With hybrid DFT (HSE06), we obtain for Mn₅B₂ (C2/c) (remark: doubtful: the result may owe much to the strain of another method's geometry; another spin order may be lower) a total spin moment per formula unit of 14.73 μB.
With sX-LDA, we obtain for CuAl₂O₄ spinel a total spin moment per formula unit of 1.00 μB.
Calculations on CHS₃ (P2₁) with r2SCAN+rVV10 yield a total spin moment per formula unit of 0.00 μB.
With DFT (r2SCAN), we obtain for CaSi₂B₂O₈ (P2₁/c) a total spin moment per formula unit of 0.00 μB.